KMgCoH6 (C2/m)
functional: GGA-PBE
density: 1.72 g/cm³
cohesive energy: 2.54 eV/atom